Ba2Sr2Ga2TiTeO12 [R-3m] / r²SCAN / cell volume V (hexagonal axes, 60 atoms): 793.8 Å³
Al1 Ga2 In3 P6 [C222] / r²SCAN / conventional cell volume (Z = 2): 550.1 Å³
CuHg2GaS4 [I-42m] / HSE / unit cell volume: 356.0 Å³ / number of atoms in the cell: 16
Co8 P8 Se3 Te5 [P1] / SevenNet-0 (machine-learned potential) / volume of the conventional unit cell (24 atoms): 383.4 Å³
Ce2 Fe1 O5 [Pnma] / r²SCAN+U / unit cell volume: 462.7 Å³ / number of atoms in the cell: 32
B1 In3 N2 P2 [P3m1] / PET-OMAD-S (machine-learned potential) / conventional cell volume: 134.4 Å³ / number of atoms in the cell: 8 / volume per atom: 16.80 Å³
In2 S6 Zr3 [C2/m] / GGA-PBEsol / unit cell volume (22 atoms): 494.6 Å³
Ge7Si [P-43m] / DFT-LDA / unit cell volume: 172.1 Å³ / number of atoms in the cell: 8
Ag3 In4 Li1 Te8 [P-4] / r²SCAN / volume of the conventional unit cell (16 atoms): 542.4 Å³ / volume per atom: 33.90 Å³
Sr2Cu3O5 [Cmmm] / r²SCAN / unit cell volume: 262.8 Å³ / number of formula units Z: 2
Cd1 Ni1 Zr1 [P-62m] / r²SCAN / volume of the unit cell: 156.2 Å³ / number of atoms in the cell: 9
HfZrGeO6 [P3m1] / r²SCAN / conventional cell volume (Z = 1): 92.15 Å³ / volume per atom: 10.24 Å³
Ge4 La1 Pd10 Sc1 [C2/m] / PET-MAD-S 1.6 (machine-learned potential) / unit cell volume (32 atoms): 548.6 Å³ / volume per atom: 17.15 Å³
Sc3 Zr1 [P4/mmm] / rSCAN / unit cell volume (4 atoms): 97.16 Å³ / volume per atom: 24.29 Å³
Cd5 Mn1 Pt6 [Immm] / SevenNet-0 (machine-learned potential) / unit cell volume: 409.2 Å³ / number of atoms in the cell: 24
As1 S1 Se2 Tl3 [Cm] / GGA-PBEsol / cell volume V: 376.0 Å³ / number of atoms in the cell: 14 / volume per atom: 26.86 Å³
Pt2 S8 Sn1 Zr1 [C2/m] / GGA-PBEsol / unit-cell volume (Z = 2): 506.2 Å³
Al2 C4 Ti3 W3 [P-3m1] / r²SCAN / cell volume V (Z = 1): 147.5 Å³ / volume per atom: 12.29 Å³
L10 FePt / MACE-MPA-0 (machine-learned potential) / unit cell volume (Z = 1): 28.16 Å³
NbTa2W3 [P2/m] / MACE-MPA-0 (machine-learned potential) / cell volume (Z = 1): 102.0 Å³
BeZnSe2 [P3m1] / GGA-PBEsol / volume of the conventional unit cell: 78.32 Å³ / number of formula units Z: 1 / volume per atom: 19.58 Å³
O3 Sr1 Ti1 [P63/mmc] / GGA-PBEsol / conventional cell volume (30 atoms): 365.2 Å³
Be1 C2 Li2 O6 [P1] / HSE / volume of the unit cell: 107.7 Å³ / number of atoms in the cell: 11 / volume per atom: 9.790 Å³
Co5Al [Cmmm] / MACE-MPA-0 (machine-learned potential) / unit-cell volume (12 atoms): 135.5 Å³ / volume per atom: 11.29 Å³